Crystal & Space group & Functional & Result \\
\hline
Sn$_{2}$Ge$_{5}$Pb & R3m, No. 160 & optB88-vdW & unit cell volume (hexagonal axes) 712.4 Å³; number of atoms in the cell 24 \\
Ti$_{3}$GaN$_{4}$ & P3m1, No. 156 & PBEsol & unit cell volume (8 atoms) 94.39 Å³ \\
TaTi3Si4 & Pmmm & PET-OMat-S (machine-learned potential) & cell volume 120.3 Å³; number of atoms in the cell 8; volume per atom 15.03 Å³ \\
Ca$_{2}$ZnGa$_{7}$ & P-4m2, No. 115 & r²SCAN & volume of the unit cell 194.4 Å³; number of formula units Z 1 \\
MgZnO$_{2}$ & I-42d, No. 122 & HSE06 & unit cell volume 189.9 Å³; number of formula units Z 4; volume per atom 11.87 Å³ \\
ceria (CeO$_{2}$) & - & PBE & cell volume V (Z = 4) 163.7 Å³ \\
Sr$_{2}$LuSbO$_{6}$ & C2/m, No. 12 & r²SCAN & conventional cell volume 275.0 Å³; number of formula units Z 2; volume per atom 13.75 Å³ \\
Cs$_{2}$HgH$_{2}$Br$_{6}$ & C2/m, No. 12 & r2SCAN+rVV10 & cell volume V (22 atoms) 686.2 Å³ \\